Pu (space group No. 70) | DFT-r2SCAN | unit-cell volume (8 atoms) 138.3 Å³
Ta3Pt4C (tantalum platinum carbide) (space group No. 166) | DFT-r2SCAN | unit cell volume (hexagonal axes) 362.4 Å³ | number of atoms in the cell 24 | volume per atom 15.10 Å³
Hf4TeS (space group No. 38) | PET-OMAD-S (machine-learned potential) | cell volume (48 atoms) 1005 Å³
LaSeS5 (space group No. 1) | r2SCAN+rVV10 | unit-cell volume (Z = 2) 368.2 Å³ | volume per atom 26.30 Å³
BaIn2Ge2 (barium indium germanide) (space group No. 164) | DFT-r2SCAN | unit cell volume (5 atoms) 142.6 Å³ | volume per atom 28.51 Å³
Cs2P3 (space group Fmmm) | LAK | unit cell volume 1466 Å³ | number of atoms in the cell 40
CuSnPAs (space group No. 24) | DFT-PBEsol | volume of the conventional unit cell (16 atoms) 352.7 Å³ | volume per atom 22.04 Å³
NaScPb2O6 (space group R3) | DFT-PBEsol | unit cell volume (hexagonal axes, 30 atoms) 400.3 Å³
C15H13ClN4O (space group No. 2) | r2SCAN+rVV10 | unit-cell volume 675.2 Å³ | number of atoms in the cell 68
Ti-Nb-Mo compound TiNbMo (space group No. 42) | r2SCAN+rVV10 | unit-cell volume (Z = 4) 199.1 Å³ | volume per atom 16.59 Å³
Cs2YbBrCl3 (space group Cmmm) | DFT-r2SCAN | unit cell volume 1004 Å³ | number of atoms in the cell 28
HgCl (mercury chloride) (space group No. 139) | rev-vdW-DF2 | conventional cell volume (8 atoms) 220.5 Å³
MgGa2SiAs4 (space group Ama2) | SG4 | unit cell volume (32 atoms) 736.6 Å³
Mg2BiI (magnesium bismuth iodide) (space group No. 122) | r2SCAN+rVV10 | unit cell volume (Z = 4) 588.0 Å³
Cu2ZnHfS4 (copper zinc hafnium sulfide) (space group No. 121) | PET-MAD-S 1.6+D3(BJ) (machine-learned potential) | volume of the unit cell 309.3 Å³ | number of formula units Z 2
SbNO (space group No. 9) | PET-OMAD-S (machine-learned potential) | volume of the conventional unit cell (Z = 4) 243.7 Å³ | volume per atom 20.31 Å³
K4ThO4 (potassium thorium oxide) (space group No. 12) | r2SCAN+rVV10 | cell volume (Z = 2) 366.7 Å³
Nb-W-Pd compound NbW2Pd3 (space group No. 123) | PET-OMat-S (machine-learned potential) | cell volume (Z = 1) 94.48 Å³
SrAuNiBiSb (space group P4/nmm) | DFT-r2SCAN | cell volume 238.2 Å³ | number of atoms in the cell 10
Ti3Ta3N (titanium tantalum nitride) (space group No. 227) | DFT-r2SCAN | conventional cell volume 1753 Å³ | number of atoms in the cell 112
Ba2BiInSe5 (barium bismuth indium selenide) (space group No. 36) | r2SCAN+D4 | unit cell volume (Z = 4) 1102 Å³
AuSn5Se4 (gold tin selenide) (space group No. 87) | r2SCAN+rVV10 | cell volume V (20 atoms) 505.6 Å³
Mn2O3 (manganese oxide) (space group No. 61) | BLYP | volume of the unit cell (80 atoms) 876.0 Å³
TiTeSe2O8 (space group No. 73) | r2SCAN+rVV10 | cell volume V 1280 Å³ | number of formula units Z 8